First-principles data

With DFT-r2SCAN, we obtain for tetragonal ZnAu2Ti [P4/mmm, No. 123] an energy above hull of 16 meV/atom, a cohesive energy of 3.63 eV/atom, a states at Fermi level of 0.50 per eV per atom, an unenhanced Sommerfeld coefficient of 4.76 mJ/(mol K²), a density of 12.92 g/cm³ and a formation energy with spin-orbit coupling of -0.400 eV/atom. With DFT-r2SCAN, we obtain for tetragonal AgRh2La2 [P4/mbm, No. 127] an energy above hull of 54 meV/atom, a cohesive energy of 4.92 eV/atom, a states at Fermi level of 0.60 per eV per atom, an unenhanced Sommerfeld coefficient of 7.10 mJ/(mol K²) and a density of 8.68 g/cm³. Calculations on Hf2RhCu [P4/mmm] with DFT-r2SCAN yield an energy above hull of 61 meV/atom, a cohesive energy of 6.02 eV/atom, a states at Fermi level of 0.74 per eV per atom, an unenhanced Sommerfeld coefficient of 7.00 mJ/(mol K²), a density of 12.78 g/cm³ and a formation energy with spin-orbit coupling of -0.508 eV/atom. Calculations on rhombohedral TlAu3Na2As2 [R-3m, No. 166] with DFT-r2SCAN yield an energy above hull of 7 meV/atom, a cohesive energy of 2.87 eV/atom, a states at Fermi level of 0.03 per eV per atom, an unenhanced Sommerfeld coefficient of 0.56 mJ/(mol K²), a density of 8.71 g/cm³ and a formation energy with spin-orbit coupling of -0.329 eV/atom. With DFT-r2SCAN, we obtain for rhombohedral Ni2Co6FeY3 [R-3m, No. 166] an energy above hull of 88 meV/atom, a cohesive energy of 4.68 eV/atom, a states at Fermi level of 0.79 per eV per atom, an unenhanced Sommerfeld coefficient of 22.3 mJ/(mol K²) and a density of 7.52 g/cm³. Calculations on Ru3Si [P4/mmm] with DFT-r2SCAN yield an energy above hull of 76 meV/atom, a cohesive energy of 6.14 eV/atom, a states at Fermi level of 0.61 per eV per atom, an unenhanced Sommerfeld coefficient of 5.72 mJ/(mol K²) and a density of 10.59 g/cm³. With r2SCAN+U, we obtain for monoclinic RhNi2Ag3O6 [C2/m, No. 12] an energy above hull of 0.0 meV/atom, a states at Fermi level of 0.37 per eV per atom, an unenhanced Sommerfeld coefficient of 10.6 mJ/(mol K²) and a density of 7.35 g/cm³. Calculations on orthorhombic Cu10ZrLa [Pmmm, No. 47] with DFT-r2SCAN yield an energy above hull of 44 meV/atom, a cohesive energy of 4.14 eV/atom, a states at Fermi level of 0.68 per eV per atom, an unenhanced Sommerfeld coefficient of 19.2 mJ/(mol K²) and a density of 8.23 g/cm³. Calculations on K3Cu2Cl6 [Immm] with r2SCAN+U+rVV10 yield an energy above hull of 17 meV/atom, a states at Fermi level of 0.09 per eV per atom, an unenhanced Sommerfeld coefficient of 2.4 mJ/(mol K²) and a density of 2.79 g/cm³. With DFT-r2SCAN, we obtain for tetragonal Cu2Nb3 [I4/mmm, No. 139] an energy above hull of 48 meV/atom, a cohesive energy of 5.38 eV/atom, a states at Fermi level of 0.61 per eV per atom, an unenhanced Sommerfeld coefficient of 7.15 mJ/(mol K²) and a density of 8.61 g/cm³. With DFT-r2SCAN, we obtain for tetragonal AuIrSr2N [P4/mmm, No. 123] an energy above hull of 0.0 meV/atom, a cohesive energy of 4.57 eV/atom, a states at Fermi level of 0.36 per eV per atom, an unenhanced Sommerfeld coefficient of 4.30 mJ/(mol K²), a density of 8.70 g/cm³ and a formation energy with spin-orbit coupling of -0.776 eV/atom. Calculations on SrAg4Ga [Cmmm] with DFT-r2SCAN yield an energy above hull of 17 meV/atom, a cohesive energy of 2.91 eV/atom, a states at Fermi level of 0.34 per eV per atom, an unenhanced Sommerfeld coefficient of 4.86 mJ/(mol K²) and a density of 7.75 g/cm³. With DFT-r2SCAN, we obtain for Na6LiCd [C2/m] an energy above hull of 61 meV/atom, a cohesive energy of 1.14 eV/atom, a states at Fermi level of 0.45 per eV per atom, an unenhanced Sommerfeld coefficient of 8.56 mJ/(mol K²) and a density of 1.68 g/cm³. With DFT-r2SCAN, we obtain for LiV4S8 [C2/m] an energy above hull of 4 meV/atom, a cohesive energy of 4.52 eV/atom, a states at Fermi level of 0.08 per eV per atom, an unenhanced Sommerfeld coefficient of 2.5 mJ/(mol K²) and a density of 3.28 g/cm³. With DFT-r2SCAN, we obtain for C15 Co2Yb an energy above hull of 0.0 meV/atom, a cohesive energy of 3.88 eV/atom, a states at Fermi level of 1.10 per eV per atom, an unenhanced Sommerfeld coefficient of 7.77 mJ/(mol K²), a density of 10.77 g/cm³ and a formation energy with spin-orbit coupling of -0.090 eV/atom. Calculations on trigonal Eu2PbS3 [P-3m1, No. 164] with r2SCAN+rVV10 yield an energy above hull of 18 meV/atom, a cohesive energy of 4.72 eV/atom, a states at Fermi level of 0.10 per eV per atom, an unenhanced Sommerfeld coefficient of 1.44 mJ/(mol K²), a density of 6.57 g/cm³ and a formation energy with spin-orbit coupling of -1.828 eV/atom. With DFT-r2SCAN, we obtain for Ca2NiC2 [C2/c] an energy above hull of 58 meV/atom, a cohesive energy of 4.99 eV/atom, a states at Fermi level of 0.48 per eV per atom, an unenhanced Sommerfeld coefficient of 5.60 mJ/(mol K²) and a density of 3.17 g/cm³. Calculations on rhombohedral AlCo2La [R-3m, No. 166] with DFT-r2SCAN yield an energy above hull of 88 meV/atom, a cohesive energy of 4.46 eV/atom, a states at Fermi level of 0.65 per eV per atom, an unenhanced Sommerfeld coefficient of 6.12 mJ/(mol K²) and a density of 5.93 g/cm³. With r2SCAN+rVV10, we obtain for orthorhombic Bi2In2La [Cmcm, No. 63] an energy above hull of 23 meV/atom, a cohesive energy of 3.44 eV/atom, a states at Fermi level of 0.40 per eV per atom, an unenhanced Sommerfeld coefficient of 4.75 mJ/(mol K²), a density of 8.85 g/cm³ and a formation energy with spin-orbit coupling of -0.518 eV/atom. With DFT-r2SCAN, we obtain for orthorhombic Cu2Pu [Imma, No. 74] an energy above hull of 6 meV/atom, a cohesive energy of 3.77 eV/atom, a states at Fermi level of 0.72 per eV per atom, an unenhanced Sommerfeld coefficient of 5.10 mJ/(mol K²), a density of 11.56 g/cm³ and a formation energy with spin-orbit coupling of -0.097 eV/atom. Calculations on tetragonal Au4TiZr [P4/mmm, No. 123] with DFT-r2SCAN yield an energy above hull of 12 meV/atom, a cohesive energy of 4.56 eV/atom, a states at Fermi level of 0.35 per eV per atom, an unenhanced Sommerfeld coefficient of 4.92 mJ/(mol K²), a density of 14.36 g/cm³ and a formation energy with spin-orbit coupling of -0.582 eV/atom. With DFT-r2SCAN, we obtain for tetragonal CuNi15Sb4 [P4/mmm, No. 123] an energy above hull of 35 meV/atom, a cohesive energy of 4.26 eV/atom, a states at Fermi level of 0.52 per eV per atom, an unenhanced Sommerfeld coefficient of 24.4 mJ/(mol K²), a density of 9.74 g/cm³ and a formation energy with spin-orbit coupling of -0.064 eV/atom. With DFT-r2SCAN, we obtain for orthorhombic PtIrFeV [Pmmm, No. 47] an energy above hull of 11 meV/atom, a cohesive energy of 6.02 eV/atom, a states at Fermi level of 0.49 per eV per atom, an unenhanced Sommerfeld coefficient of 4.64 mJ/(mol K²), a density of 14.91 g/cm³ and a formation energy with spin-orbit coupling of -0.478 eV/atom. With DFT-r2SCAN, we obtain for monoclinic ZnCu4Mn [C2/m, No. 12] an energy above hull of 33 meV/atom, a cohesive energy of 3.43 eV/atom, a states at Fermi level of 0.28 per eV per atom, an unenhanced Sommerfeld coefficient of 3.90 mJ/(mol K²) and a density of 8.43 g/cm³. Calculations on orthorhombic AlTh [Cmcm, No. 63] with DFT-r2SCAN yield an energy above hull of 14 meV/atom, a cohesive energy of 5.13 eV/atom, a states at Fermi level of 0.61 per eV per atom, an unenhanced Sommerfeld coefficient of 2.88 mJ/(mol K²), a density of 7.96 g/cm³ and a formation energy with spin-orbit coupling of -0.381 eV/atom. As measured, it has a density of 8.111 g/cm³ (X-ray density). With DFT-r2SCAN, we obtain for tetragonal Ga2AuCa5 [I4/mcm, No. 140] an energy above hull of 32 meV/atom, a cohesive energy of 2.94 eV/atom, a states at Fermi level of 0.68 per eV per atom, an unenhanced Sommerfeld coefficient of 12.80 mJ/(mol K²), a density of 3.91 g/cm³ and a formation energy with spin-orbit coupling of -0.505 eV/atom. With DFT-r2SCAN, we obtain for tetragonal ZnIr2Hf [P4/mmm, No. 123] an energy above hull of 28 meV/atom, a cohesive energy of 6.29 eV/atom, a states at Fermi level of 0.34 per eV per atom, an unenhanced Sommerfeld coefficient of 3.20 mJ/(mol K²), a density of 16.89 g/cm³ and a formation energy with spin-orbit coupling of -0.766 eV/atom. Calculations on tetragonal Ga5Ni2Hf [I4/mmm, No. 139] with DFT-r2SCAN yield an energy above hull of 46 meV/atom, a cohesive energy of 4.14 eV/atom, a states at Fermi level of 0.30 per eV per atom, an unenhanced Sommerfeld coefficient of 5.68 mJ/(mol K²), a density of 9.34 g/cm³ and a formation energy with spin-orbit coupling of -0.407 eV/atom. With DFT-r2SCAN, we obtain for trigonal SnGa2Au2Sr [P-3m1, No. 164] an energy above hull of 112 meV/atom, a cohesive energy of 3.35 eV/atom, a states at Fermi level of 0.37 per eV per atom, an unenhanced Sommerfeld coefficient of 5.22 mJ/(mol K²), a density of 9.04 g/cm³ and a formation energy with spin-orbit coupling of -0.434 eV/atom. With DFT-r2SCAN, we obtain for Mg3CuAu6 [P21/m] an energy above hull of 18 meV/atom, a cohesive energy of 3.37 eV/atom, a states at Fermi level of 0.26 per eV per atom, an unenhanced Sommerfeld coefficient of 6.2 mJ/(mol K²), a density of 13 g/cm³ and a formation energy with spin-orbit coupling of -0.419 eV/atom. Calculations on hexagonal SnNbTiB [P-6m2, No. 187] with DFT-r2SCAN yield an energy above hull of 72 meV/atom, a cohesive energy of 5.68 eV/atom, a states at Fermi level of 0.35 per eV per atom, an unenhanced Sommerfeld coefficient of 3.28 mJ/(mol K²), a density of 6.96 g/cm³ and a formation energy with spin-orbit coupling of -0.537 eV/atom. Calculations on Mn4SiAsP2 [Pmm2] with DFT-r2SCAN yield an energy above hull of 47 meV/atom, a cohesive energy of 3.83 eV/atom, a states at Fermi level of 0.28 per eV per atom, an unenhanced Sommerfeld coefficient of 5.28 mJ/(mol K²) and a density of 5.38 g/cm³.